DFT results

Sc8ZnGa2 (C2/m) by r2SCAN → second-order elastic constant C46 2.5 GPa
PtO(PO₄) (C2/c, no. 15) by r2SCAN → second-order elastic constant C46 -6.8 GPa
Sc₄SnAsSe₂ (P2/m, no. 10) by r2SCAN → second-order elastic constant C11 139 GPa, second-order elastic constant C12 45.3 GPa, second-order elastic constant C13 51.7 GPa, second-order elastic constant C22 134 GPa, second-order elastic constant C23 53.5 GPa, second-order elastic constant C33 131 GPa
SrLa₂Te₃ (P3̄m1, no. 164) by r2SCAN+rVV10 → second-order elastic constant C11 81.4 GPa, second-order elastic constant C12 28.2 GPa, second-order elastic constant C13 40.4 GPa, second-order elastic constant C33 71.0 GPa, second-order elastic constant C44 43.2 GPa, second-order elastic constant C14 20.8 GPa
C₁₄H₂₀CoSi₂ (P2₁, no. 4) by r2SCAN+rVV10 → second-order elastic constant C11 16.2 GPa, second-order elastic constant C12 8.8 GPa, second-order elastic constant C13 5.4 GPa, second-order elastic constant C22 17.2 GPa, second-order elastic constant C23 4.4 GPa, second-order elastic constant C33 24.6 GPa
CaV2(PO4)3 (C2) by r2SCAN+U → second-order elastic constant C44 46.1 GPa, second-order elastic constant C55 57.9 GPa, second-order elastic constant C66 62.4 GPa, second-order elastic constant C15 5.3 GPa, second-order elastic constant C25 -4.4 GPa, second-order elastic constant C35 2.6 GPa
FePt₄ (R3̄m, no. 166) by r2SCAN → second-order elastic constant C11 396 GPa, second-order elastic constant C12 182 GPa, second-order elastic constant C13 175 GPa, second-order elastic constant C33 369 GPa, second-order elastic constant C44 45.8 GPa, second-order elastic constant C14 -18.2 GPa
Hf4SnAsN2 (P-6m2) by r2SCAN → second-order elastic constant C11 269 GPa, second-order elastic constant C12 107 GPa, second-order elastic constant C13 125 GPa, second-order elastic constant C33 305 GPa, second-order elastic constant C44 121 GPa